Simulation summary

BiInTe3 (space group P2_1/m, No. 11) / r²SCAN + SOC (remark: The undoped crystal's own electrons and holes change the coefficient by 10 μV/K or more up to 10¹⁹ per cm³ at 300 K, up to 10²⁰ at 600 K and up to 10²⁰ at 900 K, and the second set's often at heavier doping and lower temperature too. Those values, of which some even have their sign reversed, hang on the gap, and on giving electrons and holes the same relaxation time. r2SCAN usually makes a gap too narrow. HSE06 gives these bands a gap of 0.24 eV) / Seebeck coefficient S of the undoped material in its most conductive direction at 300 K -314 μV K⁻¹ / Seebeck coefficient S of the undoped material in its most conductive direction at 600 K -212 μV K⁻¹ / Seebeck coefficient S of the undoped material in its most conductive direction at 900 K -146 μV K⁻¹ / thermopower S at 300 K (undoped, direction of second-highest electrical conductivity) 199 μV K⁻¹ / thermopower S at 600 K (undoped, direction of second-highest electrical conductivity) 121 μV K⁻¹ / thermopower S at 900 K (undoped, direction of second-highest electrical conductivity) 83 μV K⁻¹
CuAlZrS4 (space group Imma, No. 74) / HSE06 + SOC / Seebeck coefficient S of the undoped material at 600 K -212 μV K⁻¹ / Seebeck coefficient S of the undoped material at 900 K -125 μV K⁻¹